- trigonal Sr4Ta2O9 (space group P-3c1, trigonal): r²SCAN, harmonic, at constant volume isochoric heat capacity at 298 K from r2SCAN harmonic lattice dynamics 302 J/(mol K)
- hexagonal V36Rh17SiC18 (space group P-6m2, hexagonal), element: Si: a learned potential, harmonic, on a structure that the potential relaxed and DFT didn't edge ratio ν_high/ν_low of the lowest-lying vibrational band gap predicted by an ML potential (1 for a gapless spectrum) 1.03, ZPE (MLIP) 65.0 meV/atom, S_vib (298 K, MLIP) 1447 J/(mol K), Si phonon band center (MLIP) 200 cm^-1, 1D u_rms (Si, 298 K, ML potential) 0.129 Å
- VSi2 (space group I4/mmm): r²SCAN energy above the convex hull 74 meV/atom, energy of cohesion 5.06 eV/atom, DOS at the Fermi level 0.38 per eV per atom, bare linear specific-heat coefficient γb 2.67 mJ/(mol K²), ρ_calc 4.72 g cm⁻³; vs experimental value: VSi2 (P6222): Sommerfeld coefficient 6.06 mJ/(mol K²) (low-temperature specific heat); VSi2 (hexagonal, P6222): density 4.5 g/cm³
- trigonal MgCrTeO6 (space group P-31c, trigonal): r²SCAN energy above the convex hull 162 meV/atom, energy of cohesion 4.48 eV/atom, DOS at the Fermi level 0.26 per eV per atom, bare linear specific-heat coefficient γb 5.49 mJ/(mol K²), ρ_calc 5.43 g cm⁻³, heat of formation with spin-orbit effects included -1.753 eV/atom
- tetragonal AgCuIn2Te4 (space group I-42m, tetragonal), element: Cu: r²SCAN+rVV10, harmonic high-to-low edge ratio of the lowest-lying vibrational band gap at the r2SCAN level (1 if no gap opens) 1.06, phonon zero-point energy computed with the r2SCAN functional 20.5 meV/atom, lattice vibrational entropy (r2SCAN, T = 298 K) 361.6 J/(mol K), Cu phonon band center from r2SCAN 125 cm^-1, mean force constant of Cu (r2SCAN) 68 N/m, RMS displacement of Cu along one axis at 0 K (r2SCAN) 0.0539 Å
- orthorhombic BaAg5Se4 (space group Immm, orthorhombic): r²SCAN+rVV10 energy above the convex hull 97 meV/atom, energy of cohesion 3.38 eV/atom, DOS at the Fermi level 0.40 per eV per atom, bare linear specific-heat coefficient γb 9.5 mJ/(mol K²), ρ_calc 6.80 g cm⁻³
- monoclinic CsLuCuTe3 (space group P21/m, monoclinic): r²SCAN+rVV10 energy above the convex hull 26 meV/atom, energy of cohesion 3.89 eV/atom, DOS at the Fermi level 0.40 per eV per atom, bare linear specific-heat coefficient γb 5.58 mJ/(mol K²), ρ_calc 6.06 g cm⁻³, heat of formation with spin-orbit effects included -1.056 eV/atom
- ScTi2N3 (space group C2/m), element: Ti: r²SCAN, harmonic, at constant volume isochoric heat capacity at 298 K from r2SCAN harmonic lattice dynamics 109.8 J/(mol K)
- rhombohedral Y8C3Se4S (space group R-3m, rhombohedral): r²SCAN energy above the convex hull 3 meV/atom, energy of cohesion 5.93 eV/atom, DOS at the Fermi level 0.23 per eV per atom, bare linear specific-heat coefficient γb 8.5 mJ/(mol K²), ρ_calc 5.47 g cm⁻³
- rhombohedral Tl7Th6F31 (space group R3, rhombohedral), element: F: PET-MAD, harmonic, on a structure that the potential relaxed and DFT didn't edge ratio ν_high/ν_low of the lowest-lying vibrational band gap predicted by an ML potential (1 for a gapless spectrum) 1.06, ZPE (MLIP) 35.5 meV/atom, S_vib (298 K, MLIP) 1518 J/(mol K), F phonon band center (MLIP) 236 cm^-1, mean force constant of F from a machine-learned potential 76 N/m
- cubic ordered Mg0.5Zn0.5Rh (space group Fm-3m, cubic): r²SCAN energy above the convex hull 7 meV/atom, energy of cohesion 3.97 eV/atom, DOS at the Fermi level 0.48 per eV per atom, bare linear specific-heat coefficient γb 2.26 mJ/(mol K²), ρ_calc 8.80 g cm⁻³
- Co2CuAl3 (space group P3m1): PBEsol+DMFT coefficient of the T-linear term in the electronic heat capacity 55.134 mJ/(mol K²)